## AuPdZn$_5$ [P4/mmm, no. 123]
r2SCAN results
states at the Fermi level per eV per atom of its element (Pd 4d): 0.16
states at the Fermi level per eV per atom of its element (Au 5d): 0.040
states at the Fermi level per eV per atom of its element (Zn 3d): 0.006

## Rh$_9$Ta$_2$Zn [P4/mmm, no. 123]
r2SCAN results
states at the Fermi level per eV per atom of its element (Ta 5d): 0.34
states at the Fermi level per eV per atom of its element (Rh 4d): 0.69
states at the Fermi level per eV per atom of its element (Zn 3d): 0.028

## Na3Ce2MnSe6 [C2/m]
r²SCAN+rVV10 results
states at the Fermi level per eV per atom of its element (Ce 5d): 0.006
states at the Fermi level per eV per atom of its element (Ce 4f): 5.56
states at the Fermi level per eV per atom of its element (Mn 3d): 0.004
states at the Fermi level per eV per atom of its element (Se 4p): 0.005

## Sc2Zn6Sn3 [P-62m]
r2SCAN results
states at the Fermi level per eV per atom of its element (Sc 3d): 0.56
states at the Fermi level per eV per atom of its element (Zn 3d): 0.005
states at the Fermi level per eV per atom of its element (Sn 5s): 0.012
states at the Fermi level per eV per atom of its element (Sn 5p): 0.16

## AuMg$_6$Pd$_2$ [P-3m1, no. 164]
r2SCAN results
states at the Fermi level per eV per atom of its element (Pd 4d): 0.13
states at the Fermi level per eV per atom of its element (Au 5d): 0.049

## Au$_2$Cu$_2$Ga [Cmc2$_1$, no. 36]
r2SCAN results
states at the Fermi level per eV per atom of its element (Cu 3d): 0.098
states at the Fermi level per eV per atom of its element (Au 5d): 0.094
states at the Fermi level per eV per atom of its element (Ga 4s): 0.084
states at the Fermi level per eV per atom of its element (Ga 4p): 0.48

## Ga$_5$Pd$_3$Sr [Cmcm, no. 63]
r2SCAN results
states at the Fermi level per eV per atom of its element (Sr 4d): 0.32
states at the Fermi level per eV per atom of its element (Pd 4d): 0.19
states at the Fermi level per eV per atom of its element (Ga 4s): 0.061
states at the Fermi level per eV per atom of its element (Ga 4p): 0.32

## rock-salt SnSe [Fm-3m]
r²SCAN+rVV10 results
states at the Fermi level per eV per atom of its element (Sn 5s): 0.004
states at the Fermi level per eV per atom of its element (Sn 5p): 0.012
states at the Fermi level per eV per atom of its element (Se 4p): 0.006

## Ca4CuAu3 [Pmm2]
r2SCAN results
states at the Fermi level per eV per atom of its element (Ca 3d): 0.54
states at the Fermi level per eV per atom of its element (Cu 3d): 0.060
states at the Fermi level per eV per atom of its element (Au 5d): 0.045

## AgZn$_5$Zr$_4$ [P4/mmm, no. 123]
r2SCAN results
states at the Fermi level per eV per atom of its element (Zr 4d): 0.73
states at the Fermi level per eV per atom of its element (Ag 4d): 0.027
states at the Fermi level per eV per atom of its element (Zn 3d): 0.009

## Co$_3$Ir [I4/mmm, no. 139]
r2SCAN results
states at the Fermi level per eV per atom of its element (Co 3d): 0.69
states at the Fermi level per eV per atom of its element (Ir 5d): 0.53

## Co4InSn6 [I-42m]
r2SCAN results
states at the Fermi level per eV per atom of its element (Co 3d): 0.78
states at the Fermi level per eV per atom of its element (In 5s): 0.19
states at the Fermi level per eV per atom of its element (In 5p): 0.23
states at the Fermi level per eV per atom of its element (Sn 5s): 0.037
states at the Fermi level per eV per atom of its element (Sn 5p): 0.18